DFT results

Q: What does r2SCAN give for ordered CaPd2Ge0.5Si1.5 in P-4m2?
A: The ρλ along the worst axis is 30.1 ×10⁻¹⁶ Ω m².

Task: estimate the r2SCAN+U result for Ni6O7 in P-1 (at 600 K).
Answer: phonon frequency below which 50% of the heat is carried 84 1/cm and phonon frequency below which 90% of the heat is carried 173 1/cm

Q: What does HSE06 give for ZnHfO3 in R3c?
A: The calculated Eg is 5.39 eV.

Q: What does r2SCAN give for Ca2Rh5AgSi2 in P4/mbm?
A: The σ_abs/V for a small spherical nanoparticle in water at λ = 400–700 nm is 21 μm²/μm³ and the σ_abs/V for a small spherical nanoparticle in water at λ = 700–1350 nm is 5.8 μm²/μm³.

Task: estimate the HSE06 result for Ag3TaS4 in Pmn21.
Answer: calculated Eg 2.42 eV

Task: estimate the r2SCAN+rVV10 result for Tl3ScPu3S8 in R-3m.
Answer: occupied Pu 5f band centre relative to EF -1.31 eV, S 3p orbital occupancy per atom 4.5 and occupied S 3p band centre relative to EF -2.95 eV

Task: estimate the HSE06 result for C20H14O10Zn in P-1.
Answer: calculated Eg 3.50 eV

Q: What does r2SCAN with HSE06 band edges give for a largely disordered NiZr/amorphous HfO2 gate stack, with 2 interfacial O atoms per nm² (remark: a learned potential made the glass; doubtful)?
A: The p-type SBH is 4.333 eV.